First-principles data

r2SCAN meta-GGA gives GeSiO4 (#65) a volume of the unit cell of 102.3 Å³, a number of formula units Z of 2 and a volume per atom of 8.527 Å³.